PbHgCu$_{2}$S$_{4}$ [I$\bar{4}$2m] | PBEsol (remark: doubtful; metallic, and in good metals electrons carry most of the heat; the lattice part leaves out scattering by electrons, so may be too high) | orientation-averaged phonon thermal conductivity at 300 K: 2.497 W/(m K) | lattice contribution to the thermal conductivity normal to the c axis at 300 K: 2.965 W/(m K) | c-axis lattice thermal conductivity at 300 K: 1.562 W/(m K) | direction-averaged lattice contribution to the thermal conductivity at 300 K with every element isotopically pure: 2.512 W/(m K)